Simulation summary

| Compound | Space group | Theory | Average on-site harmonic force constant for copper [N/m] | Average on-site harmonic force constant for tungsten [N/m] | Average on-site harmonic force constant for oxygen [N/m] |
|---|---|---|---|---|---|
| triclinic CuWO4 | P-1 | r²SCAN | 186 | 725 | 261 |